{"compound": "AgB4O6F", "space_group": "C2", "method": "r2SCAN", "remark": "signs depend on the cell's orientation", "electronic contribution to the Pockels coefficient r22 [pm/V]": 0.69, "electronic contribution to the Pockels coefficient r61 [pm/V]": -0.73, "electronic contribution to the Pockels coefficient r12 [pm/V]": -0.74, "electronic contribution to the Pockels coefficient r43 [pm/V]": 0.05, "electronic contribution to the Pockels coefficient r63 [pm/V]": 0.10, "electronic contribution to the Pockels coefficient r52 [pm/V]": 0.13}